{"formula": "tetragonal CuInS₂(110) with a B3 BeTe(110) overlayer", "xc": "r²SCAN+rVV10 with HSE06 band edges", "remark": "this method missed its lab check", "conduction band offset ΔEc (positive if lower in CuInS₂) [eV]": 1.72}
{"formula": "cubic GaP(110) with a tetragonal CuGaSe₂(110) overlayer", "xc": "r²SCAN+rVV10 with HSE06 band edges", "remark": "this method missed its lab check", "conduction band offset ΔEc (positive if lower in GaP) [eV]": -0.69}
{"formula": "R-3m GeSb2Te4(0001) on F-43m AlSb(111)B", "xc": "r²SCAN+rVV10 with HSE06 band edges", "conduction band offset ΔEc (positive if lower in AlSb) [eV]": -1.55}
{"formula": "cubic AlP(110) with a cubic GaP(110) overlayer", "xc": "r²SCAN+rVV10", "remark": "this method missed its lab check", "conduction band offset ΔEc (positive if lower in AlP) [eV]": 0.49}
{"formula": "tetragonal CuInSe₂(110) with a tetragonal CuGaTe₂(110) overlayer", "xc": "hybrid DFT (HSE06)", "remark": "this method missed its lab check", "conduction band offset ΔEc (positive if lower in CuInSe₂) [eV]": 1.02}
{"formula": "trigonal CaMg₂Bi₂(0001) with a tetragonal Ba₄Sb₂O(101) overlayer", "xc": "r²SCAN+rVV10 with HSE06 band edges", "conduction band offset ΔEc (positive if lower in CaMg₂Bi₂) [eV]": -0.22}
{"formula": "bixbyite Lu₂O₃(100) with a tetragonal BiOF(001) overlayer", "xc": "r²SCAN+rVV10 with HSE06 band edges", "conduction band offset ΔEc (positive if lower in Lu₂O₃) [eV]": -1.57}
{"formula": "rhombohedral GeTe(11-20) with a cubic ZnTe(110) overlayer", "xc": "r²SCAN+rVV10 with HSE06 band edges", "conduction band offset ΔEc (positive if lower in GeTe) [eV]": 0.712}